Calculated properties

With DFT-HSE06, we obtain for double perovskite Ba₂CaO₆Re (Fm-3m) a sizes of the largest moments within atomic spheres (Re) of 0.45 μB.